According to DFT-r2SCAN, Au4 Mg1 Sc2 Sn1 in R-3m, rhombohedral has an EFG V_zz (Sc) of 0.56 ×10²¹ V/m², an EFG asymmetry parameter η at the Sc site of 0.00, a size of the Sc NMR quadrupolar coupling C_Q of 2.99 MHz, a maximum scandium nuclear quadrupole resonance (NQR) frequency of 0.640 MHz, an EFG V_zz (Mg) of -0.43 ×10²¹ V/m² and an EFG asymmetry parameter η at the Mg site of 0.00.
According to DFT-r2SCAN, Ge1 Pd3 Sr2 in R-3m, rhombohedral has an EFG V_zz (Sr) of 2.32 ×10²¹ V/m², an EFG asymmetry parameter η at the Sr site of 0.00, a size of the Sr NMR quadrupolar coupling C_Q of 17.1 MHz, a maximum strontium nuclear quadrupole resonance (NQR) frequency of 2.85 MHz, an EFG V_zz (Pd) of -7.80 ×10²¹ V/m² and an EFG asymmetry parameter η at the Pd site of 0.25.
At the DFT-r2SCAN level, In1 Ni5 Te1 in P4/mmm, tetragonal shows an EFG V_zz (In) of -3.59 ×10²¹ V/m², an EFG asymmetry parameter η at the In site of 0.00, a size of the In NMR quadrupolar coupling C_Q of 67.0 MHz, a maximum indium nuclear quadrupole resonance (NQR) frequency of 11.2 MHz, an EFG V_zz (Te) of 4.79 ×10²¹ V/m² and an EFG asymmetry parameter η at the Te site of 0.00.
At the DFT-r2SCAN level, Au10 Ca1 Pd2 in Fmmm, orthorhombic shows an EFG V_zz (Ca) of 1.10 ×10²¹ V/m², an EFG asymmetry parameter η at the Ca site of 0.91, a size of the Ca NMR quadrupolar coupling C_Q of 1.09 MHz, a maximum calcium nuclear quadrupole resonance (NQR) frequency of 0.212 MHz, an EFG V_zz (Pd) of -5.43 ×10²¹ V/m² and an EFG asymmetry parameter η at the Pd site of 0.49.